Simulation summary

crystal, space group, theory, band gap Eg neglecting spin-orbit coupling (r2SCAN) [eV]
Hg2(HF2)F3, "Cmcm, orthorhombic", DFT (r2SCAN), 1.57
Li2BeSiS4, I-4, DFT (r2SCAN), 3.66
C12H10Br2Se2, "P21, monoclinic", DFT (r2SCAN), 1.67
RbSb(AsO4)2, "R-3, rhombohedral", DFT (r2SCAN), 3.29
LuGaO3, "P63cm, hexagonal", DFT (r2SCAN), 3.35
Sc3AlC3, "Pnma, orthorhombic", DFT (r2SCAN), 0.25
PTeS3, P21/c, DFT (r2SCAN), 1.17
Ra2BiNbO6, R-3, DFT (r2SCAN), 2.61
KTlH2Cl4, "I422, tetragonal", DFT (r2SCAN), 4.56
TlLa2AgS4, "Cmcm, orthorhombic", DFT (r2SCAN), 1.57